* Ga5Co4Mn [P4/mmm, no. 123]: r²SCAN S_vib(50 K) 16 J/(mol K), S_vib(100 K) 80 J/(mol K), S_vib(200 K) 206 J/(mol K), S_vib(298 K) 295 J/(mol K), S_vib(600 K) 463 J/(mol K), S_vib(1000 K) 589 J/(mol K)
* Ni5CaSb3 [Cmcm, no. 63]: r²SCAN ΔE_hull 29 meV/atom, E_coh 4.00 eV atom⁻¹, N(EF) 0.51 per eV per atom, bare electronic specific heat coefficient γ 10.80 mJ/(mol K²), ρ_calc 7.45 g/cc, formation energy per atom including spin-orbit coupling -0.330 eV atom⁻¹
* HfO2–MgO–La2O3 glass (87.2 mol% HfO2, 10.3 mol% MgO, 2.6 mol% La2O3): r2SCAN+rVV10 (remark: a learned potential made the glass) vibrational contribution to the entropy at room temperature 2.45 k_B per atom, zero-point vibrational energy 66.9 meV/atom
* Nb3P [I-4, no. 82]: r2SCAN, harmonic, at constant volume harmonic heat capacity CV at 298 K (r2SCAN) 90.8 J/(mol K)